Compound; Symmetry; Theory; Remark; Magnetic moment [μB per formula unit]
Li₂MgGeS₄; Pc; r2SCAN; -; 0.00
Ni₅Sn; Cmmm; PBEsol; -; 0.64
LaPdTl; P6̄2m; r2SCAN; -; 0.00
NbO₂(ClO₂); Cm; r2SCAN+rVV10; -; 0.00
FePd₄Au; Pmmm; r2SCAN; -; 4.26
AgAl₃As₂Te₂; P4̄m2; r2SCAN+rVV10; -; 0.00
LaNiInRuO₆; P1̄; r2SCAN+U; -; 0.00
RbLaI₂Br₂; R3̄m; r2SCAN; -; 0.00
La2FeO2S2; C2/m; PBEsol; another spin order may be lower; 4.00
NiAlSi; Ima2; r2SCAN; -; 0.00
Pa₄Re₇Ge₆; Im3̄m; r2SCAN; -; 0.00
Bi₅Nb₂O₁₂; C2/m; r2SCAN; -; 0.00